NiCoCl4 in P2/m
functional: r²SCAN+U+rVV10
mean Bader charge (Ni): 1.17 e
mean Bader charge (Co): 1.26 e
mean Bader charge (Cl): -0.61 e

Co<sub>2</sub>NbIn in P4/mmm
functional: DFT-r2SCAN
mean Bader charge (Co): -0.58 e
mean Bader charge (Nb): 1.01 e
mean Bader charge (In): 0.15 e

Ti3Pd4Sb4 in I-42m
functional: DFT-r2SCAN
mean Bader charge (Ti): 1.49 e
mean Bader charge (Pd): -1.02 e
mean Bader charge (Sb): -0.09 e

Mg<sub>2</sub>FeB<sub>6</sub> in Pbam
functional: DFT-r2SCAN
mean Bader charge (Mg): 1.70 e
mean Bader charge (Fe): 0.42 e
mean Bader charge (B): -0.64 e

BiMnS<sub>2</sub>Br in C2/m
functional: DFT-r2SCAN
mean Bader charge (Bi): 1.36 e
mean Bader charge (Mn): 1.31 e
mean Bader charge (S): -0.99 e
mean Bader charge (Br): -0.68 e

C<sub>18</sub>H<sub>30</sub>Br<sub>2</sub>N<sub>6</sub>O<sub>8</sub> in P-1
functional: r²SCAN+rVV10
mean Bader charge (C): 0.48 e
mean Bader charge (H): 0.30 e
mean Bader charge (O): -1.24 e
mean Bader charge (N): -1.04 e
mean Bader charge (Br): -0.74 e

CuAu2InTe4 in I-42m
functional: r²SCAN+rVV10
mean Bader charge (Cu): 0.20 e
mean Bader charge (Au): -0.26 e
mean Bader charge (In): 0.76 e
mean Bader charge (Te): -0.11 e

CsLiI2 in Cmc21
functional: r²SCAN+rVV10
mean Bader charge (Cs): 0.82 e
mean Bader charge (Li): 0.89 e
mean Bader charge (I): -0.85 e

CaY5S6 in C2/m
functional: DFT-r2SCAN
mean Bader charge (Ca): 1.42 e
mean Bader charge (Y): 1.74 e
mean Bader charge (S): -1.69 e

PdCu3Zn6 in P21/m
functional: DFT-r2SCAN
mean Bader charge (Pd): -0.58 e
mean Bader charge (Cu): -0.18 e
mean Bader charge (Zn): 0.19 e

NbZnAl in Amm2
functional: DFT-r2SCAN
mean Bader charge (Nb): 0.49 e
mean Bader charge (Zn): -0.93 e
mean Bader charge (Al): 0.51 e

Y<sub>3</sub>Pt<sub>2</sub>AuZn<sub>3</sub> in P-62m
functional: DFT-r2SCAN
mean Bader charge (Y): 1.75 e
mean Bader charge (Pt): -1.89 e
mean Bader charge (Au): -1.39 e
mean Bader charge (Zn): -0.03 e

C<sub>13</sub>H<sub>15</sub>BrNO<sub>5</sub>Re in P-1
functional: r²SCAN+rVV10
mean Bader charge (N): -1.35 e
mean Bader charge (H): 0.10 e
mean Bader charge (Re): 1.53 e
mean Bader charge (C): 0.38 e
mean Bader charge (O): -1.20 e
mean Bader charge (Br): -0.63 e

Ti<sub>2</sub>Cr<sub>3</sub>Fe in R-3m
functional: DFT-r2SCAN
mean Bader charge (Ti): 1.27 e
mean Bader charge (Cr): -0.48 e
mean Bader charge (Fe): -1.09 e

Fe<sub>2</sub>Ni<sub>8</sub>Ge in C2/m
functional: DFT-r2SCAN
mean Bader charge (Fe): 0.45 e
mean Bader charge (Ni): -0.13 e
mean Bader charge (Ge): 0.12 e

LaRu<sub>2</sub>In<sub>2</sub>B in P4/mmm
functional: DFT-r2SCAN
mean Bader charge (La): 1.50 e
mean Bader charge (Ru): -0.49 e
mean Bader charge (In): -0.06 e
mean Bader charge (B): -0.40 e